Simulation summary

beta-Ga2O3 [C2/m, No. 12], defect pair of a Ga-site vacancy and S incorporated on the O sublattice by HSE06 (remark: S_O–v_Ga(+3) can rearrange into a lower defect; S_O–v_Ga can rearrange into a lower defect) => metastable E(+4/+3) - E_VBM 0.79 eV, metastable E_CBM - E(+4/+3) 3.39 eV, metastable E(+3/+2) - E_VBM 3.36 eV, metastable E_CBM - E(+3/+2) 0.83 eV
La4ON3 [Cmmm, No. 65] by r²SCAN => unscreened free-electron (Drude) plasma energy 3.90 eV, lowest principal unscreened plasma frequency 3.85 eV, lowest-energy plasmon 1.46 eV, width of the transparency window above the plasmon 0.33 eV, solar absorptivity of the opaque material 63 %, daylight transmission at 10 nm thickness 78 %
3C-SiC(001)/VZn3 interface by r²SCAN => specific interfacial energy 2.16 J/m2
Al4RhBaSi2 [P4/mmm, No. 123] by r²SCAN => ratio of absorption cross-section to particle volume for a small sphere suspended in water at wavelengths of 400 to 700 nm 13 μm²/μm³, ratio of absorption cross-section to particle volume for a small sphere suspended in water at wavelengths of 700 to 1350 nm 5.4 μm²/μm³